Calculated properties

PtGa2V2Te7 (P3m1); r2SCAN+D4, harmonic; r2SCAN most negative phonon frequency (0 if no imaginary modes): 0 1/cm; highest r2SCAN phonon frequency: 254 1/cm; r²SCAN mean phonon frequency: 137 1/cm; band-edge frequency ratio f_upper/f_lower of the first phononic bandgap calculated with r2SCAN (1 if no gap exists): 1; zero-point energy (r2SCAN): 25.4 meV per atom; harmonic vibrational entropy at 298 K from r2SCAN: 469 J/(mol K)